DFT results

With r²SCAN+SOC, we obtain for C2HfMoW (space group R3m, rhombohedral) (remark: doubtful: it includes the strain energy of another functional's geometry) a formation energy of -0.24 eV per atom.

With r2SCAN meta-GGA, we obtain for Ag7Fe2O2Cl9 (space group I4/mmm) a formation energy of -0.86 eV per atom.

Calculations on BaAgAsSe6 (space group R3) with r²SCAN+rVV10 yield a formation energy of -0.48 eV per atom.

With r2SCAN meta-GGA, we obtain for SrAg2Tl (space group Pmma) a formation energy of -0.27 eV per atom.

Calculations on Li2CuP (space group F-43m) with r2SCAN meta-GGA yield a formation energy of -0.56 eV per atom.

Calculations on Cs2Pt2Ge (space group Immm) with DFT (PBE) yield a formation energy of -0.23 eV per atom.

Calculations on Ca2CdSb2 (space group Cmc21) with r²SCAN+rVV10 yield a formation energy of -0.96 eV per atom.

Calculations on AcCl2H (space group P63/mmc, hexagonal) with rev-vdW-DF2 yield a formation energy of -2.00 eV per atom.

With r2SCAN meta-GGA, we obtain for CF4LuMgN2Na (space group Pnma, orthorhombic) a formation energy of -2.60 eV per atom.

With r²SCAN+U, we obtain for Ra2VWO6 (space group Fm-3m) a formation energy of -2.75 eV per atom.

With DFT (PBE), we obtain for GaH2S2Y (space group Pmm2, orthorhombic) (remark: doubtful: it includes the strain energy of another functional's geometry) a formation energy of -0.54 eV per atom.

With DFT (PBEsol), we obtain for Ru3Pd (space group Pm-3m) a formation energy of 0.23 eV per atom.